Calculated properties

GGA-PBEsol gives ZrPbBa₂O₆ (P4/mmm, No. 123) a unit cell volume (Z = 1) of 150.9 Å³.
r²SCAN predicts that Fe₄As₄Te₃Se (P1, No. 1) has a volume of the unit cell of 209.0 Å³ and a number of formula units Z of 1.
DFT-LDA gives CaTl2As2 (P63/mmc) a unit-cell volume of 268.1 Å³ and a number of atoms in the cell of 10.
PET-OMAD-S (machine-learned potential) gives B₄As₃P (Cm, No. 8) a cell volume V (16 atoms) of 209.7 Å³.
SevenNet-l3i5 (machine-learned potential) gives InScSi₂O₇ (C2, No. 5) a unit cell volume (22 atoms) of 267.1 Å³ and a volume per atom of 12.14 Å³.
r²SCAN gives CrVO3 (R3c) (remark: doubtful: two programs disagree under PBEsol) a volume of the conventional unit cell (hexagonal axes) of 299.3 Å³ and a number of atoms in the cell of 30.
WC gives In₂RbKAs₂O (Cm, No. 8) a unit-cell volume of 373.7 Å³, a number of atoms in the cell of 14 and a volume per atom of 26.69 Å³.
r²SCAN predicts that Zn₄Pt₇Na (I4/mmm, No. 139) has a unit cell volume of 351.1 Å³ and a number of formula units Z of 2.
HSE gives In₃Ni₂ (P3̄m1, No. 164) a volume of the conventional unit cell of 87.99 Å³, a number of atoms in the cell of 5 and a volume per atom of 17.60 Å³.
PET-MAD-S 1.6+D3(BJ) (machine-learned potential) predicts that AuAgRb₂Te₂ (P6̄m2, No. 187) has a unit cell volume of 197.9 Å³ and a number of formula units Z of 1.
GGA-PBEsol gives B1 BeSe a unit-cell volume (8 atoms) of 115.8 Å³.
PBEsol+D3 gives cubic perovskite BiAlO₃ (Pm3̄m, No. 221) a unit-cell volume of 52.90 Å³ and a number of formula units Z of 1.
HISS gives LaNiMnGe2 (F222) (remark: doubtful) a cell volume V (20 atoms) of 372.4 Å³ and a volume per atom of 18.62 Å³.
GGA-PBEsol predicts that SnSbSe₂ (P2₁/m, No. 11) has a unit-cell volume of 212.1 Å³, a number of atoms in the cell of 8 and a volume per atom of 26.51 Å³.
GGA-PBEsol predicts that Pd2TeSe6 (P-31m) (remark: doubtful: it relaxed to a cell whose proportions differ from the given one's by over 8%) has a cell volume V of 187.2 Å³ and a number of atoms in the cell of 9.
optB86b-vdW predicts that ScYN₂ (P4/mmm, No. 123) has a volume of the conventional unit cell (Z = 1) of 52.12 Å³ and a volume per atom of 13.03 Å³.